| compound | symmetry | functional | remark | result |
|---|---|---|---|---|
| BiSc2O2 | I4/mmm, no. 139 | MS1 | - | unit cell volume (10 atoms) 173.9 Å³ |
| BeB2C2 | Pnnm, no. 58 | GGA-PBEsol | - | unit cell volume (10 atoms) 73.62 Å³ |
| germanium-I | - | DFT-LDA | - | unit cell volume 177.4 Å³; number of atoms in the cell 8 |
| BaMg4GeSi2 | P4/mmm | PET-OMat-S (machine-learned potential) | - | unit cell volume 186.6 Å³; number of formula units Z 1 |
| Hf3Ga11 | P4/mmm | GGA-PBE | - | unit cell volume (Z = 1) 248.9 Å³ |
| CuPtBa2 | Amm2, no. 38 | r²SCAN | - | unit cell volume 246.0 Å³; number of formula units Z 2; volume per atom 30.75 Å³ |
| RuHfBa2SiO3 | P4/nmm, no. 129 | r²SCAN | - | unit cell volume 287.4 Å³; number of formula units Z 2; volume per atom 17.96 Å³ |
| scheelite-type terbium chromate(V) | - | r2SCAN+U | - | unit cell volume 283.7 Å³; number of atoms in the cell 24; volume per atom 11.82 Å³ |
| AlNb | Cmmm, no. 65 | r²SCAN | - | unit cell volume (Z = 6) 200.3 Å³ |
| ordered HfSi0.25Ge0.75 | Pm-3m, no. 221 | PET-OMAD-S (machine-learned potential) | - | unit cell volume 152.9 Å³; number of atoms in the cell 8 |
| SnBaSeTe | Pmm2, no. 25 | HSE | - | unit cell volume (Z = 1) 150.2 Å³; volume per atom 37.55 Å³ |
| RhEuGe3 | I4mm, no. 107 | PET-OMat-S (machine-learned potential) | - | unit cell volume (10 atoms) 200.8 Å³ |
| CdK2GeSeS3 | Cm, no. 8 | HSE | - | unit cell volume 416.8 Å³; number of formula units Z 2 |
| CdS (cadmium(II) sulfide) | P6_3mc, no. 186 | r²SCAN | - | unit cell volume (8 atoms) 204.2 Å³ |
| NbMoS4 | Pmmn, no. 59 | DFT-LDA | - | unit cell volume 210.1 Å³; number of formula units Z 2 |
| GaIn5P6 | Pm, no. 6 | PET-OMat-S (machine-learned potential) | - | unit cell volume (Z = 1) 305.5 Å³ |
| Ga3BSb4 | R3m | GGA-PBE | - | unit cell volume (hexagonal axes, 24 atoms) 648.3 Å³; volume per atom 27.01 Å³ |
| InAlAsSb | R3m | SevenNet-l3i5 (machine-learned potential) | - | unit cell volume (hexagonal axes, 12 atoms) 359.4 Å³ |
| SnPtBaGe2 | Fmm2, no. 42 | PET-OMAD-S (machine-learned potential) | - | unit cell volume 458.8 Å³; number of atoms in the cell 20 |
| Nb2GaC (niobium gallium carbide) | R3m, no. 160 | OFR2 | - | unit cell volume (hexagonal axes, Z = 3) 170.7 Å³ |
| WTeMo2O12 | I4mm, no. 107 | PET-OMAD-S (machine-learned potential) | - | unit cell volume 447.6 Å³; number of atoms in the cell 32 |
| GaAs (gallium monoarsenide) | Pnma, no. 62 | vdW-DF3-opt2 | - | unit cell volume 218.3 Å³; number of atoms in the cell 8 |
| Fe2B | I4/mcm | r2SCAN+rVV10 | doubtful | unit cell volume (12 atoms) 109.1 Å³; volume per atom 9.094 Å³ |
| Cu3CoTi8 | P4/mmm, no. 123 | r²SCAN | - | unit cell volume 180.1 Å³; number of atoms in the cell 12 |
| Ni8As | I4/mmm, no. 139 | GGA-PBE | - | unit cell volume (18 atoms) 201.1 Å³ |
| IrPtTiMg | F-43m, no. 216 | WC | - | unit cell volume 240.2 Å³; number of formula units Z 4 |
| V4Mo | R-3m | GGA-PBEsol | - | unit cell volume (hexagonal axes) 200.7 Å³; number of formula units Z 3 |
| Heusler MnRh2Sn | Fm-3m | GGA-PBEsol | - | unit cell volume 238.9 Å³; number of formula units Z 4; volume per atom 14.93 Å³ |
| Al4In2Y3 | C2/m, no. 12 | r²SCAN | - | unit cell volume 401.2 Å³; number of atoms in the cell 18; volume per atom 22.29 Å³ |
| TaAuLiCl6 | R3, no. 146 | rev-vdW-DF2 | - | unit cell volume (hexagonal axes) 622.3 Å³; number of atoms in the cell 27; volume per atom 23.05 Å³ |
| HgAlInSe2Te2 | C2 | HSE | - | unit cell volume (14 atoms) 435.6 Å³ |
| NO3Br (bromine mononitrate) | Pnma, no. 62 | r2SCAN+rVV10 | - | unit cell volume 332.6 Å³; number of atoms in the cell 20; volume per atom 16.63 Å³ |